Ba2ZnAs2 (space group Cmc21, No. 36), calculated at 600 K / r2SCAN+rVV10 / cubic forces at classical thermal displacements percent of harmonic 29 / four phonon percent of heat carrying phonons scattering 9 / tunnelling percent of conductivity 15
monoclinic Ba2TiO4(010) on a monoclinic Al2O3(100) substrate / r2SCAN+rVV10 / work of separation 0.700 J/m² / shortest distance across 1.80 Å / interface dipole -1.22 eV
ordered AuIn1.5Al0.5 (space group P-4m2, No. 115) / r²SCAN / mean Bader basin volume (Au) 28.9 Å³ / mean Bader basin volume (In) 21.3 Å³ / mean Bader basin volume (Al) 11.5 Å³
CoTeI (space group P21/m, No. 11) / r2SCAN+rVV10 / lattice constant a 6.285 Å / lattice constant b 3.742 Å / lattice constant c 6.657 Å / density 6.652 g/cm³ / mean distance to the nearest neighbour 2.555 Å / β of the conventional cell 91.57 °